Simulation summary

formula, space group, functional, remark, result, observed
amorphous Al64Si25B11 oxynitride with 39% N, -, r2SCAN+rVV10, a learned potential made the glass, longitudinal speed of sound 8.33 km s⁻¹; transverse elastic wave velocity 4.71 km s⁻¹, -
amorphous Si61B39 oxynitride with 32% N, -, r2SCAN+rVV10, a learned potential made the glass, longitudinal speed of sound 6.87 km s⁻¹; transverse elastic wave velocity 3.93 km s⁻¹, -
chalcopyrite CuGaSe2, -, rVV10, -, longitudinal sound speed 4.26 km s⁻¹; speed of sound (shear) 2.26 km s⁻¹; characteristic Debye temperature Θ 261 K, Debye temperature 275 K (chalcopyrite)
a-B0.55Al0.24Ge0.12Si0.09Ox, -, r2SCAN+rVV10, a learned potential made the glass; the cells have voids, longitudinal speed of sound 4.71 km s⁻¹; transverse elastic wave velocity 2.70 km s⁻¹, -
orthorhombic BCMo2, Cmcm, revPBE, -, longitudinal sound speed 8.07 km s⁻¹; speed of sound (shear) 4.64 km s⁻¹; characteristic Debye temperature Θ 699 K, "Debye temperature 529 K (orthorhombic, polycrystal, calorimetric, computed per mole of Mo atoms, not per all atoms)"
fluorite-type LuH2, Fm-3m, rVV10, -, longitudinal sound speed 4.32 km s⁻¹; speed of sound (shear) 2.53 km s⁻¹; characteristic Debye temperature Θ 377 K, Debye temperature 361 K